{"formula": "orthorhombic MoCa2Cl6", "sg": "#25", "xc": "r2SCAN+rVV10", "unit cell volume [Å³]": 450.4, "number of atoms in the cell": 18}
{"formula": "orthorhombic V2Ca3O7", "sg": "#36", "xc": "r2SCAN+U", "unit cell volume [Å³]": 554.4, "number of formula units Z": 4, "volume per atom [Å³]": 11.55}
{"formula": "monoclinic WZnO3", "sg": "#15", "xc": "r2SCAN+U", "unit cell volume [Å³]": 224.8, "number of formula units Z": 4, "volume per atom [Å³]": 11.24}
{"formula": "monoclinic GaNaAs", "sg": "#12", "xc": "MS0", "unit cell volume [Å³]": 278.6, "number of formula units Z": 4}
{"formula": "orthorhombic Ir2YB2", "sg": "#70", "xc": "SevenNet-0 (machine-learned potential)", "unit cell volume [Å³]": 592.5, "number of atoms in the cell": 40}
{"formula": "tetragonal AlHg2LiSe4", "sg": "#82", "xc": "r2SCAN+D3(BJ)", "unit cell volume [Å³]": 407.4, "number of formula units Z": 2}
{"formula": "orthorhombic AuPtIrHf", "sg": "#47", "xc": "optB88-vdW", "unit cell volume [Å³]": 66.88, "number of formula units Z": 1, "volume per atom [Å³]": 16.72}
{"formula": "double perovskite WMnBa2O6", "xc": "LDA+U", "remark": "not the ground state", "unit cell volume (40 atoms) [Å³]": 532.9}
{"formula": "tetragonal ReThBN", "sg": "#129", "xc": "r²SCAN", "unit cell volume [Å³]": 112.0, "number of formula units Z": 2, "volume per atom [Å³]": 14.00}
{"formula": "PdCoNi2Ge2", "sg": "P-6m2", "xc": "r²SCAN", "unit cell volume (Z = 1) [Å³]": 74.66}
{"formula": "tetragonal InAsO4", "sg": "#141", "xc": "r2SCAN+rVV10", "unit cell volume [Å³]": 287.0, "number of formula units Z": 4}
{"formula": "hexagonal AgNa4F3", "sg": "#194", "xc": "r²SCAN", "unit cell volume (Z = 2) [Å³]": 232.2, "volume per atom [Å³]": 14.51}
{"formula": "orthorhombic Pb5TaHfTe", "sg": "#59", "xc": "r2SCAN+rVV10", "unit cell volume (16 atoms) [Å³]": 454.1, "volume per atom [Å³]": 28.38}
{"formula": "ZnTi2GeS6", "sg": "Pm", "xc": "r2SCAN+rVV10", "unit cell volume (20 atoms) [Å³]": 413.2}
{"formula": "L10 FeNi", "sg": "P4/mmm", "xc": "MEAM (force field)", "unit cell volume [Å³]": 23.02, "number of formula units Z": 1, "volume per atom [Å³]": 11.51}
{"formula": "orthorhombic Ga4Gd", "sg": "#74", "xc": "r²SCAN", "unit cell volume (20 atoms) [Å³]": 378.2}
{"formula": "rock-salt TiN", "xc": "r²SCAN", "unit cell volume (Z = 4) [Å³]": 76.22}
{"formula": "orthorhombic TaAgLi2Se2S2", "sg": "#42", "xc": "r²SCAN", "unit cell volume [Å³]": 761.2, "number of atoms in the cell": 32}
{"formula": "hexagonal GaCuPt", "sg": "#194", "xc": "PBEsol", "unit cell volume [Å³]": 80.92, "number of atoms in the cell": 6}
{"formula": "cubic Na4Si3B3O12Cl", "sg": "#218", "xc": "r2SCAN+rVV10", "unit cell volume (46 atoms) [Å³]": 569.5, "volume per atom [Å³]": 12.38}
{"formula": "hexagonal AlZnGd3S7", "sg": "#173", "xc": "PBE+U", "unit cell volume [Å³]": 522.0, "number of atoms in the cell": 24}
{"formula": "Heusler ZrNi2Ga", "sg": "Fm-3m", "xc": "LDA", "unit cell volume (Z = 4) [Å³]": 213.1}
{"formula": "orthorhombic GeSbS", "sg": "#52", "xc": "HSE06+D3", "unit cell volume [Å³]": 644.9, "number of formula units Z": 8}
{"formula": "rhombohedral Ge3In2Te6", "sg": "#166", "xc": "rev-vdW-DF2", "unit cell volume (hexagonal axes, Z = 3) [Å³]": 953.6}
{"formula": "monoclinic GeSi2O6", "sg": "#5", "xc": "PBE", "unit cell volume [Å³]": 244.7, "number of atoms in the cell": 18}
{"formula": "orthorhombic ZnMgCd2Te4", "sg": "#17", "xc": "PBE+D3", "unit cell volume (16 atoms) [Å³]": 530.0, "volume per atom [Å³]": 33.12}
{"formula": "tetragonal TiZrPb2O6", "sg": "#123", "xc": "SevenNet-0 (machine-learned potential)", "unit cell volume (10 atoms) [Å³]": 138.0, "volume per atom [Å³]": 13.80}
{"formula": "Ti4Rh4Bi3As", "sg": "P-43m", "xc": "r²SCAN", "unit cell volume [Å³]": 232.0, "number of formula units Z": 1}
{"formula": "Na3BeF5", "sg": "P4/nmm", "xc": "r²SCAN", "unit cell volume [Å³]": 220.1, "number of atoms in the cell": 18}
{"formula": "monoclinic TiZr2Te6", "sg": "#12", "xc": "r2SCAN+D3(BJ)", "unit cell volume (Z = 2) [Å³]": 532.7}
{"formula": "MnRhCoGa", "sg": "F-43m", "xc": "MACE-MPA-0 (machine-learned potential)", "unit cell volume [Å³]": 209.1, "number of formula units Z": 4}
{"formula": "In5AlN5P", "sg": "P3m1", "xc": "LDA", "unit cell volume (12 atoms) [Å³]": 185.7}